Simulation summary

Within HSE06+D3, Al1 In1 S3 [R3m] is found to have a volume of the conventional unit cell (hexagonal axes) of 323.9 Å³, a number of formula units Z of 3 and a volume per atom of 21.59 Å³.

Cs1 Rb1 Se4 Y2 [P6̄m2] was studied in DFT (r2SCAN), where its volume of the conventional unit cell equals 252.8 Å³ and its number of formula units Z equals 1.

Within DFT (PBEsol), C2 Hf4 In1 Mg1 [P6̄m2] is found to have a volume of the conventional unit cell (Z = 1) of 140.4 Å³ and a volume per atom of 17.55 Å³.

Cs2 Sc1 Se4 Y1 [P3̄m1] was studied in BEEF-vdW, where its volume of the conventional unit cell (Z = 1) equals 255.4 Å³.

Within DFT (r2SCAN), L10 PdNi is found to have a volume of the conventional unit cell of 25.87 Å³, a number of atoms in the cell of 2 and a volume per atom of 12.94 Å³.

Within rVV10, C15 TaV2 [Fd-3m] is found to have a volume of the conventional unit cell (24 atoms) of 367.4 Å³ and a volume per atom of 15.31 Å³.

Within DFT (PBEsol), O4 Pb1 Sn2 [P4₂/mbc] is found to have a volume of the conventional unit cell of 496.2 Å³ and a number of formula units Z of 4.

Ba1 In1 O6 Sb1 Sr1 [F4̄3m] was studied in DFT (r2SCAN), where its volume of the conventional unit cell equals 555.6 Å³ and its number of formula units Z equals 4.